crystal & symmetry & method & result \\
\hline
scandium hafnium platinum germanide ScHfPt$_4$Ge$_2$ & Amm2, #38 & r2SCAN & energy above hull 49 meV/atom; cohesive energy 6.09 eV/atom; states at Fermi level 0.28 per eV per atom; unenhanced Sommerfeld coefficient 5.20 mJ/(mol K²); density 14.32 g/cm³; formation energy with spin-orbit coupling -0.953 eV/atom \\
Sc2MnPd9 & P4/mmm & r2SCAN & energy above hull 8 meV/atom; cohesive energy 4.71 eV/atom; states at Fermi level 0.77 per eV per atom; unenhanced Sommerfeld coefficient 21.7 mJ/(mol K²); density 9.89 g/cm³ \\